We ran phonons alone in PBEsol, with the spins held in order, at 300 K on Mn3FeCo4 (space group P4/mmm) and found that its electronic mean free path ℓ (300 K, phonon scattering only) is 18.6 nm and its electron-phonon resistivity ρe-ph at T = 300 K is 11.44 μΩ·cm.